Computed values

crystal & space group & method & remark & total magnetic moment [μB/formula unit] \\
\hline
Ca24FeRu5O36 & P-3 & DFT-r2SCAN & the magnetic order is undecided & 0.00 \\
SmAg2Ge2 & I4/mmm & DFT-r2SCAN & 4f moments left out & 0.00 \\